CH10AlFN2O6P2 [Cmcm] by r2SCAN+rVV10 => EFG V_zz (N) -0.38 ×10²¹ V/m², quadrupole asymmetry parameter for nitrogen 0.88, magnitude of the N quadrupole coupling constant 0.187 MHz, N NQR frequency ν_NQR (highest line) 0.181 MHz, EFG V_zz (Al) 2.27 ×10²¹ V/m², quadrupole asymmetry parameter for aluminum 0.19